Calculated properties

Al2 Ge1 Te1 (I-42d, tetragonal), electron carriers by HSE06 + SOC => 600 K Seebeck coefficient when doped to 1e+18 carriers per cubic centimeter -574 μV/K, 600 K Seebeck coefficient when doped to 1e+19 carriers per cubic centimeter -377 μV/K, 600 K Seebeck coefficient when doped to 1e+20 carriers per cubic centimeter -191 μV/K, 600 K Seebeck coefficient when doped to 1e+21 carriers per cubic centimeter -69 μV/K
V12IrAl3 (Pmmm) by r²SCAN (remark: With all its spins parallel, the crystal lies 1.9 meV per spin above this order in r2SCAN, which is far less than in the model. So its spins don't follow the model, and none of these values can be relied on) => asymptotic Curie temperature -23 K
Y(HSO4)3·H2O (P-1) by r²SCAN => Y 4d electron count per atom (filled states) 1.1, yttrium 4d band centre (filled states only, valence band top at zero) -4.50 eV, H 1s electron count per atom (filled states) 0.4, hydrogen 1s band centre (filled states only, valence band top at zero) -7.64 eV, S 3p electron count per atom (filled states) 1.3, sulfur 3p band centre (filled states only, valence band top at zero) -6.28 eV
Li4PbGeO6 (C2) by r²SCAN => electric field gradient V_zz at Pb 12.2 ×10²¹ V/m², asymmetry parameter of the electric field gradient at Pb 0.15, electric field gradient V_zz at Ge -0.69 ×10²¹ V/m², asymmetry parameter of the electric field gradient at Ge 0.39, magnitude of C_Q(Ge) 3.27 MHz, frequency of the uppermost Ge NQR line 0.538 MHz
Fe1 Mn1 Ru2 (P4/mmm, tetragonal) by r²SCAN => largest sphere-integrated spin magnetic moment 3.44 μB
Y3ScAg4 (Im-3m) by LDA (remark: doubtful: it includes the strain energy of another functional's geometry) => formation energy per atom -0.33 eV/atom
Li4 Mn1 Se8 Y3 (R-3m, rhombohedral) by r²SCAN => Mn–Se nearest-neighbor distance 2.70 Å, Li–Se nearest-neighbor distance 2.77 Å, Y–Se nearest-neighbor distance 2.83 Å
Ga11 Hf3 Zn1 Zr1 (P4mm, tetragonal) by r²SCAN => ε_2^inter(0.5 eV) 30, ε_2^inter(0.75 eV) 25, ε_2^inter(1 eV) 28, ε_2^inter(1.25 eV) 31, ε_2^inter(1.5 eV) 30, ε_2^inter(2 eV) 36